Compound & Space group & Theory & Result \\
\hline
GeBiSb3Te7 & P3m1 & DFT (LDA) & cell volume V 358.2 Å³; number of formula units Z 1 \\
tetragonal MoCs2O2F4 & #139 & r2SCAN+rVV10 & unit cell volume (Z = 2) 363.4 Å³; volume per atom 20.19 Å³ \\